Computed values

Na3In(PO4)2 [C2/m], holes / HSE06 + spin-orbit coupling / S at carrier concentration 1e+18 cm⁻³ and T = 600 K 706 uV/K / S at carrier concentration 1e+19 cm⁻³ and T = 600 K 508 uV/K / S at carrier concentration 1e+20 cm⁻³ and T = 600 K 313 uV/K / S at carrier concentration 1e+21 cm⁻³ and T = 600 K 139 uV/K
Tl2NbOF5 [I4mm] / r2SCAN+rVV10 / electron band mass 11.00 m0
lithium chromium pyrophosphate [C2] / r2SCAN+U / electron band mass 2.50 m0
Sr6N2Te3 [I4/mmm] / r2SCAN + spin-orbit coupling (remark: The undoped crystal's own electrons and holes change the coefficient by 10 μV/K or more up to 10¹⁸ per cm³ at 900 K, and the second set's often at heavier doping and lower temperature too. Those values hang on the gap, and on giving electrons and holes the same relaxation time. r2SCAN usually makes a gap too narrow. HSE06 gives these bands a gap of 1.59 eV) / intrinsic σ/τ along the a axis at 600 K 0.00039 ×10¹⁸ per Ω m s / intrinsic σ/τ along the a axis at 900 K 0.023 ×10¹⁸ per Ω m s / undoped conductivity σ along lattice vector c divided by scattering time τ at 600 K 7.2e-05 ×10¹⁸ per Ω m s / undoped conductivity σ along lattice vector c divided by scattering time τ at 900 K 0.0031 ×10¹⁸ per Ω m s
α-quartz silicon dioxide, complex of hafnium on the silicon site and sulfur on the oxygen site / hybrid DFT (HSE06) (remark: some electrons of Hf_Si–S_O(-2) may be the host's own; the host may rearrange around Hf_Si–S_O(-2); shallow levels aren't counted) / most negative thermodynamically stable charge state -2 e
NaLiGe4O9 [Pca21] / DFT (r2SCAN) / hydrostatic pressure coefficient of the energy gap 54.1 meV/GPa / calculated bandgap volume deformation potential αV -5.28 eV / calculated derivative of the smallest direct gap with respect to ln V -5.28 eV / bulk modulus 97.5 GPa
BaNiAtO6 [C2] / r2SCAN+U shifted to the HSE06 gap / 589 nm refractive index for polarization 10° off the c-axis 2.10 / refractive index at 589 nm for light polarized along b 2.43 / refractive index at 589 nm for light polarized at 12° to a 2.44
MgAg4Al2 [R-3m] / HSEsol / DOS within ~0.4 eV of EF 0.208 states/eV per atom